r2SCAN+rVV10 gives TiCu4Sn in F-43m a unit-cell volume (Z = 4) of 332.4 Å³ and a volume per atom of 13.85 Å³.
r²SCAN gives Gd2LuPt2 in P4/mbm a unit-cell volume (Z = 2) of 236.1 Å³ and a volume per atom of 23.61 Å³.
DFT-LDA gives K2AuBi in Cmcm a unit-cell volume of 512.0 Å³, a number of atoms in the cell of 16 and a volume per atom of 32.00 Å³.
r²SCAN gives Mn3Os13 in Amm2 a unit-cell volume (32 atoms) of 444.2 Å³.
GGA-PBEsol predicts that K2UZrO6 in Fm-3m has a unit-cell volume of 582.4 Å³ and a number of formula units Z of 4.
GFN1-xTB (tight binding) gives WMo2ReS8 in Imm2 (remark: doubtful: it relaxed to a cell whose proportions differ from the given one's by over 8%) a unit-cell volume (Z = 2) of 419.0 Å³ and a volume per atom of 17.46 Å³.
PET-OMat-S (machine-learned potential) predicts that Mo3Ru2Ni in P-6m2 has a unit-cell volume of 86.12 Å³ and a number of atoms in the cell of 6.
GGA-PBE gives C40 TaSi2 a unit-cell volume of 132.0 Å³, a number of atoms in the cell of 9 and a volume per atom of 14.67 Å³.